When orthorhombic BrC4Tl in No. 71 is calculated with r²SCAN+rVV10, the conventional cell volume is 418.8 Å³ and the number of atoms in the cell is 24. When monoclinic C3NbTi5 in No. 12 is calculated with r²SCAN, the cell volume is 968.4 Å³ and the number of formula units Z is 8. When orthorhombic AsSc2Si in No. 63 is calculated with r²SCAN, the unit cell volume is 311.0 Å³ and the number of atoms in the cell is 16. When tetragonal CaIn2Si2 in No. 99 is calculated with PET-OMat-S (machine-learned potential), the unit cell volume (Z = 1) is 142.5 Å³. We ran r²SCAN on Ag7Cu3 in C2/m and found that its unit cell volume is 311.2 Å³ and its number of atoms in the cell is 20. When hexagonal HgSSeZn in No. 186 is calculated with BEEF-vdW, the unit cell volume is 206.8 Å³ and the number of atoms in the cell is 8. We ran r²SCAN on triclinic LiMo6S8 in No. 1 and found that its volume of the conventional unit cell (15 atoms) is 274.1 Å³. When Li3Co3CrO8 in C2/m is calculated with r²SCAN+U, the cell volume is 259.5 Å³ and the number of formula units Z is 2. When rhombohedral Br2Cs3I2K in No. 166 is calculated with PBEsol+D3(BJ), the unit cell volume (hexagonal axes) is 1073 Å³ and the number of atoms in the cell is 24. We ran MACE-MPA-0 (machine-learned potential) on tetragonal CoMg2O4Zn in No. 99 (remark: not the ground state) and found that its conventional cell volume is 79.72 Å³, its number of atoms in the cell is 8 and its volume per atom is 9.964 Å³. We ran r²SCAN on double perovskite AlH6K2Li and found that its unit cell volume is 470.0 Å³ and its number of formula units Z is 4. We ran PET-OMat-S (machine-learned potential) on orthorhombic AgSSb in No. 62 and found that its unit cell volume is 330.7 Å³ and its number of formula units Z is 4. When monoclinic CNb6P2 in No. 12 is calculated with r²SCAN, the volume of the unit cell is 273.4 Å³, the number of atoms in the cell is 18 and the volume per atom is 15.19 Å³. When triclinic Cl2NbSSe in No. 2 is calculated with vdW-DF3-opt2, the volume of the unit cell (10 atoms) is 227.1 Å³ and the volume per atom is 22.71 Å³. When rhombohedral AgAu2BiCa4 in No. 166 is calculated with r²SCAN, the unit-cell volume (hexagonal axes) is 637.9 Å³, the number of formula units Z is 3 and the volume per atom is 26.58 Å³. When tetragonal MnPt2Sc in No. 123 is calculated with r²SCAN, the unit cell volume (Z = 1) is 63.72 Å³.